Ba5Sn (space group P4/mmm) was studied in HSE06 hybrid DFT, where its DOS within ~0.2 eV of EF equals 0.955 states/eV per atom.
C7H8CuIN2O2 (space group P-1) was studied in r²SCAN+rVV10, where its bulk/shear modulus ratio equals 2.23, its longitudinal wave velocity equals 3.28 km/s, its transverse wave speed cT equals 1.74 km/s, its average acoustic velocity equals 1.94 km/s, its Debye temperature TD equals 263 K and its lower limit of lattice thermal conductivity equals 0.78 W/m·K.
Ti11Ir4Zn9 (space group Cmmm) was studied in r2SCAN meta-GGA, where its unscreened plasma frequency equals 1.88 eV, its square root of the mean-square Fermi velocity equals 2.21 ×10⁵ m/s, its ρ0λ product equals 33.7 ×10⁻¹⁶ Ω m², its minimum plasma frequency equals 1.26 eV, its ωp,max equals 2.36 eV and its ρ × λ (best axis) equals 23.0 ×10⁻¹⁶ Ω m².
The (100) surface of Pt2NiZn (space group I4/mmm) (5.8 Å film) was studied in WC (remark: doubtful: it includes the strain energy of another functional's geometry), where its surface energy per unit area equals 2.08 J m⁻².
Within CCSD(T) embedded in RPA+, interstitial K (K_i) diffusion in elemental silicon (singly positive) is found to have a migration energy for three-dimensional diffusion of 1.53 eV.
A statistically disordered mixed crystal of Sb1.75In0.25S3 (space group Pnma) was studied in r²SCAN+rVV10 (remark: The cell didn't keep the structure that is given, since its atoms moved up to 1.0 Å from their sites, so its values are those of a distorted form), where its mixing energy equals 6.7 meV/atom, its enthalpic interaction parameter equals 0.154 eV per shared site, its ρ_calc equals 4.53 g/cm3 and its volume expansion relative to Vegard's rule equals -0.4 %.
The In_Sn–Zn_Sn center in tetragonal rutile tin(IV) oxide was studied in PBE0 (remark: the host may rearrange around In_Sn–Zn_Sn(0); the host may rearrange around In_Sn–Zn_Sn(-1)), where its trap level Et − Ev (0/-) equals 1.74 eV.
Within r2SCAN meta-GGA, a dilute Ga solute in MnB4 (space group Pnnm) (remark: it replaces B; with a chemical potential of -0.09 eV for the replaced atom) is found to have a solution enthalpy referenced to the pure solute element of 3.01 eV.